## Fe1 P1 Se1 [P2_1/c], 300 K
r2SCAN results
frequency below which heat is carried (50%): 107 cm-1
frequency below which heat is carried (90%): 246 cm-1

## B2 Co1 O6 Si1 [R-3], 300 K
r2SCAN+U results
frequency below which heat is carried (50%): 126 cm-1
frequency below which heat is carried (90%): 324 cm-1

## F5 N1 Sr4 [Immm], 300 K
r2SCAN results
frequency below which heat is carried (50%): 59 cm-1
frequency below which heat is carried (90%): 172 cm-1

## Gd1 Ge2 Mn1 O7 [Cmme], 300 K
r2SCAN+U results
frequency below which heat is carried (50%): 65 cm-1
frequency below which heat is carried (90%): 211 cm-1

## V3Si2O8 [Pc], at 300 K
r2SCAN+U results
frequency below which heat is carried (50%): 88 cm-1
frequency below which heat is carried (90%): 201 cm-1

## Ge1 Mg1 N4 Sr3 [Pnna], 300 K
r2SCAN results
frequency below which heat is carried (50%): 52 cm-1
frequency below which heat is carried (90%): 177 cm-1

## Co2 Fe1 Ge1 O6 [R3], 600 K
r2SCAN+U results
frequency below which heat is carried (50%): 86 cm-1
frequency below which heat is carried (90%): 207 cm-1

## H3 Mg1 Na1 [Pnma], 300 K
r2SCAN results
frequency below which heat is carried (50%): 76 cm-1
frequency below which heat is carried (90%): 254 cm-1

## Bi1 In2 O8 Ta1 [Cmmm], 300 K
r2SCAN results
frequency below which heat is carried (50%): 71 cm-1
frequency below which heat is carried (90%): 194 cm-1

## Cu2 Mo1 O12 Sr4 W1 [P4/m], 300 K
r2SCAN results
frequency below which heat is carried (50%): 61 cm-1
frequency below which heat is carried (90%): 313 cm-1

## NiPdO3 [R-3], at 600 K
r2SCAN+U results
frequency below which heat is carried (50%): 92 cm-1
frequency below which heat is carried (90%): 180 cm-1

## Zn2PN3 [Cmc21], at 300 K
r2SCAN results
frequency below which heat is carried (50%): 70 cm-1
frequency below which heat is carried (90%): 122 cm-1